Computed values

Sn2CO6 (#21) by MACE-MPA-0 (machine-learned potential) (remark: doubtful: it relaxed to a cell whose proportions differ from the given one's by over 8%) => unit-cell volume (Z = 2) 301.8 Å³
Fe2Ga (#140) by SOGGA => unit-cell volume 148.7 Å³, number of formula units Z 4, volume per atom 12.39 Å³
wurtzite indium arsenide (#186) by GFN1-xTB (tight binding) => unit-cell volume (4 atoms) 112.4 Å³
Cu2InGaTe4 (#82) by r²SCAN => unit-cell volume 461.0 Å³, number of atoms in the cell 16
Pd2Cd3In3 (#38) by N12 (remark: doubtful: it relaxed to a cell whose proportions differ from the given one's by over 8%) => unit-cell volume 321.9 Å³, number of formula units Z 2
Ba4Hg2AsP3 (#8) by GGA-PBEsol => unit-cell volume 596.8 Å³, number of formula units Z 2
Ba2MgO3 (#15) by r²SCAN => unit-cell volume 849.1 Å³, number of atoms in the cell 48, volume per atom 17.69 Å³
AuInBi (#12) by PET-MAD-S 1.6 (machine-learned potential) => unit-cell volume (Z = 4) 310.9 Å³